{"compound": "Mo₄SiB", "space_group": "P4/mcc, no. 124", "method": "r²SCAN", "resistivity × MFP, worst axis [×10⁻¹⁶ Ω m²]": 13.8}
{"compound": "Mg-Ni compound MgNi₁₁", "space_group": "C2/m, no. 12", "method": "r²SCAN", "resistivity × MFP, worst axis [×10⁻¹⁶ Ω m²]": 9.02, "current spin polarization [%]": 43}
{"compound": "Sr-Zn-Bi compound SrZn₂Bi₂", "space_group": "P-3m1, no. 164", "method": "r2SCAN+rVV10", "resistivity × MFP, worst axis [×10⁻¹⁶ Ω m²]": 353}
{"compound": "Zr₂AsTe", "space_group": "P6₃/mmc, no. 194", "method": "r²SCAN", "resistivity × MFP, worst axis [×10⁻¹⁶ Ω m²]": 37.4}
{"compound": "Na2MnTiS4", "space_group": "P2/m", "method": "r²SCAN", "resistivity × MFP, worst axis [×10⁻¹⁶ Ω m²]": 434, "current spin polarization [%]": 100}
{"compound": "VCrSi₄ (vanadium chromium silicide)", "space_group": "C2/m, no. 12", "method": "r²SCAN", "resistivity × MFP, worst axis [×10⁻¹⁶ Ω m²]": 28.5}
{"compound": "Fe-Ni-Pt compound Fe₂NiPt₉", "space_group": "P4/mmm, no. 123", "method": "r²SCAN", "resistivity × MFP, worst axis [×10⁻¹⁶ Ω m²]": 11.3, "current spin polarization [%]": 36}
{"compound": "SrCoIrAs2", "space_group": "I-4m2", "method": "r²SCAN", "resistivity × MFP, worst axis [×10⁻¹⁶ Ω m²]": 30.6}